Cu2 Ge1 Hg1 S3 Se1 (space group Cm)
functional: HSE06
unit cell volume (16 atoms): 336.2 Å³
volume per atom: 21.01 Å³

Nb2N3 (space group Immm)
functional: r2SCAN
unit cell volume (Z = 2): 120.6 Å³

paraelectric antimony sulfoiodide
functional: r2SCAN+rVV10
unit cell volume: 360.8 Å³
number of atoms in the cell: 12

Be1 Cu2 Si1 Te4 (space group I-4)
functional: r2SCAN
unit cell volume: 400.5 Å³
number of formula units Z: 2

Ti3CdB4 (space group P-6m2)
functional: r2SCAN
unit cell volume (Z = 1): 89.60 Å³

Si4 W3 (space group I4/mmm)
functional: HISS
unit cell volume (Z = 2): 189.2 Å³

Ca1 Mg1 Sb1 (space group I4/mmm)
functional: PET-OMAD-S (machine-learned potential)
unit cell volume (Z = 4): 311.1 Å³

Cu3 Ni1 (space group Cmme)
functional: vdW-DF
unit cell volume: 197.2 Å³
number of formula units Z: 4

Sc3Zn2Si4 (space group C2/m)
functional: PBEsol
unit cell volume: 293.9 Å³
number of atoms in the cell: 18

tetradymite-type Bi2SeTe2 (space group R-3m)
functional: rVV10
unit cell volume (hexagonal axes): 510.2 Å³
number of atoms in the cell: 15

As7 Nb9 Pd1 (space group P-6)
functional: r2SCAN
unit cell volume: 864.4 Å³
number of formula units Z: 3

Be3Zn5S7Se (space group P3m1)
functional: PBEsol
unit cell volume (Z = 1): 283.0 Å³

Co6 In1 Sc12 (space group Im-3)
functional: r2SCAN
unit cell volume: 727.3 Å³
number of atoms in the cell: 38

ordered Hf0.5Ti0.5Zn (space group Fm-3m)
functional: vdW-DF3-opt1
unit cell volume (16 atoms): 257.0 Å³

K2PdF6 (space group P-3m1)
functional: r2SCAN+rVV10
unit cell volume: 126.0 Å³
number of formula units Z: 1

Ag1 Hg2 Mg1 Te4 (space group Ama2)
functional: r2SCAN
unit cell volume: 1085 Å³
number of atoms in the cell: 32

nickel dioxide (space group P63mc)
functional: optB86b-vdW+U
unit cell volume (Z = 2): 57.66 Å³

LiCaCuSi2 (space group I-4m2)
functional: r2SCAN
unit cell volume (10 atoms): 169.7 Å³
volume per atom: 16.97 Å³

In3Al2NAs4 (space group R3m)
functional: GFN1-xTB (tight binding)
unit cell volume (hexagonal axes, 30 atoms): 667.4 Å³
volume per atom: 22.25 Å³

Co2InAg3Au4 (space group Amm2)
functional: SevenNet-l3i5 (machine-learned potential)
remark: not the ground state
unit cell volume (Z = 2): 342.0 Å³

Pd2BiSn (space group P-6m2)
functional: vdW-DF-cx
unit cell volume: 84.01 Å³
number of atoms in the cell: 4
volume per atom: 21.00 Å³

Ge1 Sc1 Te4 (space group Cmc21)
functional: r2SCAN+rVV10
unit cell volume: 713.5 Å³
number of atoms in the cell: 24
volume per atom: 29.73 Å³

ordered Sn0.6Si0.4 (space group Imm2)
functional: PET-OMat-S (machine-learned potential)
unit cell volume: 589.6 Å³
number of atoms in the cell: 20

Al3 Co1 Cu2 (space group Fmm2)
functional: PBE
unit cell volume (Z = 4): 330.8 Å³
volume per atom: 13.78 Å³

Al1 As4 Ga10 In1 P8 (space group Cm)
functional: PBEsol
unit cell volume (Z = 2): 1026 Å³

Al1 Bi2 Ga1 (space group P-4m2)
functional: PBE+D3
unit cell volume: 130.8 Å³
number of formula units Z: 1

Al1 Mo1 (space group Cmmm)
functional: MS1
unit cell volume (4 atoms): 60.59 Å³

La1 Mg1 Os1 Y1 (space group F-43m)
functional: PET-MAD-S 1.6 (machine-learned potential)
unit cell volume (16 atoms): 375.9 Å³

Pb1 Se1 Th1 (space group P4/nmm)
functional: r2SCAN
unit cell volume (Z = 2): 166.0 Å³

Ge2 Ni1 Pt1 (space group Pmc21)
functional: PBE
unit cell volume (Z = 2): 122.1 Å³

Au1 In3 Ni2 (space group Cmmm)
functional: PBE
unit cell volume (Z = 2): 232.7 Å³

Au1 Cr1 Se2 (space group R3m)
functional: r2SCAN
unit cell volume (hexagonal axes, Z = 3): 251.6 Å³